Computed values

| Crystal | Symmetry | Case | Functional | Remark | Result | measured |
|---|---|---|---|---|---|---|
| triclinic NH4OsCl6 | P-1 | - | r2SCAN+rVV10 | - | distance to the convex hull 0.0 meV per atom; energy of cohesion 3.28 eV/atom; density 3.45 g/cm^3; formation energy with SOC -0.731 eV/atom | - |
| orthorhombic FeAt2 | Ibam | - | r2SCAN+rVV10 | - | atomic volume 38.1 A^3/atom | - |
| orthorhombic LaSb3O9 | Cmcm | Cl-on-O substitution (ClO), 8f (0, 0.16, 0.62) | r2SCAN with HSE06 band edges | further charges may be stable | number of unpaired electrons (q = +1) 0.00; number of unpaired electrons (q = 0) 1 | - |
| trigonal In3Ga2AlP6 | P3m1 | - | DFT (PBEsol) | - | speed of sound (shear waves, polycrystal) 3.000 km s⁻¹; elastic-constant Debye temperature T_D 351.2 K | - |
| orthorhombic K4TlF5 | Immm | - | r2SCAN meta-GGA | - | calculated lowest direct bandgap including spin-orbit interaction 3.64 eV | - |
| monoclinic SrTeO4 | C2/c | - | r2SCAN meta-GGA | - | average Bader charge of Sr 1.68 e; average Bader charge of Te 3.33 e; average Bader charge of O -1.25 e | - |
| orthorhombic Ti4Ru3Zn | Pmmm | - | r2SCAN meta-GGA | - | zinc electric field gradient (V_zz) -0.76 ×10²¹ V/m²; η of the EFG at Zn 0.05; Zn quadrupolar coupling constant C_Q (absolute value) 2.23 MHz; maximum zinc nuclear quadrupole resonance (NQR) frequency 0.670 MHz | - |
| Sc2TiIn3 | Cmmm | - | r2SCAN meta-GGA | - | on-site magnetic moment m_Ti 1.21 Bohr magnetons | - |
| tetragonal TlAgCaF6 | P4_2nm | - | r2SCAN meta-GGA | - | average Bader volume of Tl 15.4 Å3; average Bader volume of Ag 20.4 Å3; average Bader volume of Ca 12.1 Å3; average Bader volume of F 16.7 Å3 | - |
| Ti2V2O7 | P-1 | (120) surface | r2SCAN meta-GGA | - | surface ionisation energy 4.96 eV | - |
| fluorite-type AuAl2 | - | - | r2SCAN meta-GGA | - | formation energy -0.49 eV/atom | formation enthalpy -30.2 kcal/mol (298 K) |
| orthorhombic ordered SrS0.25Se0.75 | Pmmm | - | r2SCAN+D3(BJ) | - | atomic volume 29.5 A^3/atom | - |
| monoclinic InAtBr | Cm | - | r2SCAN+rVV10 | - | n-type DOS effective mass 1.5 mₑ; conduction band effective density of states N_c at 300 K 4.6e+19 cm^-3; energy separation to the next conduction band 1.04 eV; m_h 1.5 mₑ; hole density-of-states effective mass 2.3 mₑ; VB effective density of states at 300 K 8.5e+19 cm^-3 | - |
| hexagonal CaO | P6_3/mmc | - | HSE06 hybrid DFT | - | calculated smallest direct gap 4.57 eV; density 2.84 g/cm^3; energy above the convex hull of competing phases 80 meV per atom | CaO (lime, cubic, Fm-3m): density 3.32 g/cm³; CaO (phase not stated): smallest direct gap 6.88 eV (2 K, at X) |
| orthorhombic PtCu5Al6 | Immm | - | r2SCAN meta-GGA | - | partial DOS of Pt 5d states at E_F per eV and Pt atom 0.11; partial DOS of Cu 3d states at E_F per eV and Cu atom 0.051; partial DOS of Al 3p states at E_F per eV and Al atom 0.15 | - |
| orthorhombic Sc6Zn2In | Immm | - | r2SCAN meta-GGA | - | number of electrons in occupied 3d states per Sc atom 1.9; DOS-weighted average of E − E_F over occupied Sc 3d states -1.08 eV; number of electrons in occupied 3d states per Zn atom 9.9; DOS-weighted average of E − E_F over occupied Zn 3d states -7.25 eV; number of electrons in occupied 5s states per In atom 1.3; DOS-weighted average of E − E_F over occupied In 5s states -5.87 eV | - |
| tetragonal KNaLaNbO5 | P4/nmm | vacant Na site (VNa) | r2SCAN with HSE06 band edges | - | luminescence band width at 300 K for capture of an electron by the defect with charge 0 0.79 eV | - |
| cubic Laves phase CeAl2 | - | - | PBE+D3 | - | spin magnetic moment of Ce 0.68 Bohr magnetons | ordered moment 0.8 μB (for Ce, approximate amplitude of sinusoidally modulated moment (spin density wave)) |
| PtCu3 | I4/mmm | Li substituting for Cu (site 2 of 2), 1 in 24 | r2SCAN meta-GGA | - | N(E) within ~0.4 eV of E_F 0.340 states/eV per atom | - |
| monoclinic Bi2MgO4(31-2) | C2/m | terminated by Bi over O | r2SCAN meta-GGA | - | E_surf 0.47 J m-2 | - |
| mozartite CaMnSiO4(OH) | - | - | r2SCAN+U | - | average Bader volume of Ca 11.6 Å3; average Bader volume of Mn 7.7 Å3; average Bader volume of H 1.1 Å3; average Bader volume of Si 2.9 Å3; average Bader volume of O 13.8 Å3 | - |
| tetragonal ordered SrSe0.5S0.5(001) | P4/mmm | terminated by SrS over SrSe, from the bulk band edges | r2SCAN+rVV10 | - | surface electron affinity 1.86 eV | - |
| tetragonal Ca2MgZn4Ga3 | P-4m2 | - | r2SCAN meta-GGA | - | atomic volume 19.5 A^3/atom | - |
| Ta–Nb–O glass (24.6 at.% Ta, 4 at.% Nb and 71.4 at.% O) | - | - | r2SCAN+rVV10 | a learned potential made the glass; this method failed its lab check; its conductivities tend to be low | thermal conductivity (Allen-Feldman, 600 K) 0.809 W/m-K | - |
| monoclinic Rb2Hg2PdBr8 | C2/m | p-type conduction | r2SCAN + spin-orbit coupling | The undoped crystal's own electrons and holes change the coefficient by 10 μV/K or more up to 10¹⁸ per cm³ at 900 K, and the second set's often at heavier doping and lower temperature too. Those values hang on the gap, and on giving electrons and holes the same relaxation time. r2SCAN usually makes a gap too narrow; The holes are so heavy that they may hop rather than move in bands, which the calculation assumes | maximum PF/τ at 300 K 3.0 ×10¹⁰ W/(m K² s); maximum PF/τ at 600 K 2.0 ×10¹⁰ W/(m K² s); maximum PF/τ at 900 K 1.6 ×10¹⁰ W/(m K² s) | - |
| orthorhombic BaCaMgAsP | Cmc2_1 | O-on-P substitution (OP) | r2SCAN+rVV10 with HSE06 band edges | - | number of unpaired electrons (q = +1) 0.00; number of unpaired electrons (q = 0) 1 | - |
| orthorhombic Fe2CoPt3 | Cmmm | - | r2SCAN meta-GGA | - | elastic shear modulus 88.5 GPa; elastic modulus (E) 234 GPa; Poisson's ratio 0.32; density 15.2 g/cm^3; K 219 GPa; elastic anisotropy index Aᵁ 1.2 | - |
| monoclinic Y3SnTe2 | C2/c | - | r2SCAN+rVV10 | - | tin electric field gradient (V_zz) -1.86 ×10²¹ V/m²; η of the EFG at Sn 0.17 | - |
| monoclinic BaSi7N10 | Pc | vacant N site (VN), 2a site at (0.22, 0.16, 0.34) | HSE06 hybrid DFT | further charges may be stable | (3+/1+) CTL above the VBM 0.54 eV; (3+/1+) CTL below the CBM 4.73 eV; (1+/0) CTL above the VBM 3.16 eV; (1+/0) CTL below the CBM 2.11 eV; (0/1-) CTL above the VBM 3.71 eV; (0/1-) CTL below the CBM 1.57 eV | - |
| monoclinic LaCeY2N4 | P2/m | - | r2SCAN meta-GGA | - | average Bader volume of La 18.8 Å3; average Bader volume of Ce 17.9 Å3; average Bader volume of Y 13.6 Å3; average Bader volume of N 16.1 Å3 | - |
| rhombohedral K2Hf3OF12 | R-3m | at 600 kelvin | r2SCAN meta-GGA | - | lattice thermal conductivity along the a axis within a single 100 nm grain 1.2 W/m-K; intragrain lattice thermal conductivity along b for a grain size of 100 nm 1.2 W/m-K; c-axis κ_ph within one 100 nm crystallite 0.63 W/m-K | - |
| rhombohedral Mg2Mn3O8 | R-3m | - | r2SCAN+U | - | distance to the convex hull 0.0 meV per atom; density 4.29 g/cm^3 | - |